Task: estimate the r2SCAN meta-GGA result for MnRh2Al3 (P4/mmm).
Answer: total magnetic moment per atom 0.44 μB per atom

Task: estimate the DFT (PBEsol) result for UPtGa (P-62m, no. 189).
Answer: total magnetic moment per atom 0.68 μB per atom
Experimentally, it has a saturation moment per atom of 0.4 μB (Fe2P type, polycrystal, 4.2 K, spontaneous moment).

Q: What does optPBE-vdW give for Ti$_{2}$WMoCo$_{8}$ (P3m1, no. 156)?
A: The total magnetic moment per atom is 0.49 μB per atom.

Q: What does v2-sregTM give for L21 MnCo$_{2}$Si (biaxially strained by +3% in the (110) plane)?
A: The total magnetic moment per atom is 1.25 μB per atom.
When unstrained MnCo2Si (L2_1 Heusler, Fm-3m) is measured, the saturation moment per atom is 1.25 μB.

Q: What does HSE06 hybrid DFT give for a (100) surface slab of TaNb$_{2}$W$_{2}$Mo (approximately 10 Å thick, indexed in the ordered unit cell, with Co on the outermost Mo sites)?
A: The total magnetic moment per atom is 0.14 μB per atom.

Task: estimate the r2SCAN meta-GGA result for Cr3Rh13 (Amm2) (at 4 GPa) (remark: doubtful).
Answer: total magnetic moment per atom 0.28 μB per atom

Q: What does rev-vdW-DF2 give for MnBi2AlO6 (R3)?
A: The total magnetic moment per atom is 0.40 μB per atom.

Q: What does r2SCAN meta-GGA give for BaZr$_{2}$F$_{10}$ (C2/c, no. 15)?
A: The total magnetic moment per atom is 0.00 μB per atom.

Task: estimate the r2SCAN meta-GGA result for HfTaIr$_{6}$ (Fm-3m, no. 225).
Answer: total magnetic moment per atom 0.00 μB per atom

Q: What does r2SCAN+rVV10 give for BaScSb (P4/nmm, no. 129)?
A: The total magnetic moment per atom is 0.64 μB per atom.

Q: What does r2SCAN+rVV10 give for Na4Y3PuSe8 (R-3m)?
A: The total magnetic moment per atom is 0.00 μB per atom.

Q: What does r2SCAN meta-GGA give for Ca$_{5}$Rh$_{19}$P$_{12}$ (P-62m, no. 189)?
A: The total magnetic moment per atom is 0.00 μB per atom.